Cr3IrN (chromium iridium nitride) (Pm-3m), (111) slab by r2SCAN -> electron work function 4.9 eV
Tb-Pt-In compound TbPtIn (P-62m), (11-21) slab, terminated by 2 Pt over 2 Tb by r2SCAN -> electron work function 3.7 eV
Rh3Te2 (rhodium telluride) (Cmcm), (001) slab, terminated by half a plane of Te over Rh by r2SCAN -> electron work function 4.5 eV
D03 Fe3Co (Fm-3m), (331) surface by r2SCAN -> electron work function 4.4 eV
Pt-Au compound PtAu (P4/nmm), (001) slab, 8.1 Å thick layer by HSE06 (remark: doubtful) -> electron work function 5.3 eV
SrMgAu2Ga2 (P-3m1), (10-10) surface, ending in AuGa over AuGa by r2SCAN -> electron work function 4.4 eV
Mo-Pd-Au compound MoPd2Au2 (P-3m1), (10-10) slab, 9.7 Å thick layer by HSE12s -> electron work function 4.6 eV
Heusler Ru2TiSn (Fm-3m), (100) slab, terminated by half a plane of Ru over TiSn by r2SCAN -> electron work function 3.5 eV